- anti-Th3P4-type Nd4Sb3: r2SCAN+rVV10 phonon contribution to the entropy (T = 50 K) 52.5 J/(mol K), phonon contribution to the entropy (T = 100 K) 136.5 J/(mol K), phonon contribution to the entropy (T = 200 K) 245.0 J/(mol K), phonon contribution to the entropy (T = 298 K) 312.9 J/(mol K), phonon contribution to the entropy (T = 600 K) 433.3 J/(mol K), phonon contribution to the entropy (T = 1000 K) 522.2 J/(mol K)
- neodymium oxytelluride (Nd2O2Te) (space group I4/mmm): r2SCAN phonon contribution to the entropy (T = 50 K) 20.0 J/(mol K), phonon contribution to the entropy (T = 100 K) 55.5 J/(mol K), phonon contribution to the entropy (T = 200 K) 111.0 J/(mol K), phonon contribution to the entropy (T = 298 K) 152.0 J/(mol K), phonon contribution to the entropy (T = 600 K) 233.0 J/(mol K), phonon contribution to the entropy (T = 1000 K) 295.0 J/(mol K)
- Mg2Al2Se4S (space group P-3m1): r2SCAN+rVV10 phonon contribution to the entropy (T = 50 K) 27.9 J/(mol K), phonon contribution to the entropy (T = 100 K) 87.3 J/(mol K), phonon contribution to the entropy (T = 200 K) 193.5 J/(mol K), phonon contribution to the entropy (T = 298 K) 270.9 J/(mol K), phonon contribution to the entropy (T = 600 K) 420.3 J/(mol K), phonon contribution to the entropy (T = 1000 K) 532.8 J/(mol K)
- CaIr2O6 (space group Pnma): r2SCAN phonon contribution to the entropy (T = 50 K) 8.1 J/(mol K), phonon contribution to the entropy (T = 100 K) 36.0 J/(mol K), phonon contribution to the entropy (T = 200 K) 104.4 J/(mol K), phonon contribution to the entropy (T = 298 K) 165.6 J/(mol K), phonon contribution to the entropy (T = 600 K) 300.6 J/(mol K), phonon contribution to the entropy (T = 1000 K) 409.5 J/(mol K)
- MoSbOF9 (space group P2_1/c): r2SCAN+rVV10 phonon contribution to the entropy (T = 50 K) 44 J/(mol K), phonon contribution to the entropy (T = 100 K) 109 J/(mol K), phonon contribution to the entropy (T = 200 K) 223 J/(mol K), phonon contribution to the entropy (T = 298 K) 310 J/(mol K), phonon contribution to the entropy (T = 600 K) 491 J/(mol K), phonon contribution to the entropy (T = 1000 K) 637 J/(mol K)
- LiScSe2 (space group R-3m): r2SCAN phonon contribution to the entropy (T = 50 K) 10.8 J/(mol K), phonon contribution to the entropy (T = 100 K) 41.2 J/(mol K), phonon contribution to the entropy (T = 200 K) 94.4 J/(mol K), phonon contribution to the entropy (T = 298 K) 130.8 J/(mol K), phonon contribution to the entropy (T = 600 K) 198.4 J/(mol K), phonon contribution to the entropy (T = 1000 K) 248.8 J/(mol K)
- GaSCl (space group Pmn2_1): r2SCAN+rVV10 phonon contribution to the entropy (T = 50 K) 12.0 J/(mol K), phonon contribution to the entropy (T = 100 K) 33.3 J/(mol K), phonon contribution to the entropy (T = 200 K) 68.1 J/(mol K), phonon contribution to the entropy (T = 298 K) 93.6 J/(mol K), phonon contribution to the entropy (T = 600 K) 142.8 J/(mol K), phonon contribution to the entropy (T = 1000 K) 180.3 J/(mol K)
- Cu2Ga2Se3S (space group C2): r2SCAN phonon contribution to the entropy (T = 50 K) 33.6 J/(mol K), phonon contribution to the entropy (T = 100 K) 97.6 J/(mol K), phonon contribution to the entropy (T = 200 K) 203.2 J/(mol K), phonon contribution to the entropy (T = 298 K) 275.2 J/(mol K), phonon contribution to the entropy (T = 600 K) 409.6 J/(mol K), phonon contribution to the entropy (T = 1000 K) 510.4 J/(mol K)
- Fe(SeO4)F (space group P-1): r2SCAN+U phonon contribution to the entropy (T = 50 K) 10.5 J/(mol K), phonon contribution to the entropy (T = 100 K) 36.4 J/(mol K), phonon contribution to the entropy (T = 200 K) 92.4 J/(mol K), phonon contribution to the entropy (T = 298 K) 138.6 J/(mol K), phonon contribution to the entropy (T = 600 K) 240.8 J/(mol K), phonon contribution to the entropy (T = 1000 K) 324.8 J/(mol K)
- hafnium selenite (Hf(SeO3)2) (space group P2_1/c): r2SCAN phonon contribution to the entropy (T = 50 K) 27.0 J/(mol K), phonon contribution to the entropy (T = 100 K) 70.2 J/(mol K), phonon contribution to the entropy (T = 200 K) 148.5 J/(mol K), phonon contribution to the entropy (T = 298 K) 210.6 J/(mol K), phonon contribution to the entropy (T = 600 K) 342.9 J/(mol K), phonon contribution to the entropy (T = 1000 K) 451.8 J/(mol K)
- LaSn2 (space group Cmmm): r2SCAN phonon contribution to the entropy (T = 50 K) 25.8 J/(mol K), phonon contribution to the entropy (T = 100 K) 63.3 J/(mol K), phonon contribution to the entropy (T = 200 K) 110.4 J/(mol K), phonon contribution to the entropy (T = 298 K) 139.5 J/(mol K), phonon contribution to the entropy (T = 600 K) 191.4 J/(mol K), phonon contribution to the entropy (T = 1000 K) 229.5 J/(mol K)
- Ba3MgMo2O9 (space group C2): r2SCAN+U phonon contribution to the entropy (T = 50 K) 22 J/(mol K), phonon contribution to the entropy (T = 100 K) 87 J/(mol K), phonon contribution to the entropy (T = 200 K) 222 J/(mol K), phonon contribution to the entropy (T = 298 K) 333 J/(mol K), phonon contribution to the entropy (T = 600 K) 566 J/(mol K), phonon contribution to the entropy (T = 1000 K) 748 J/(mol K)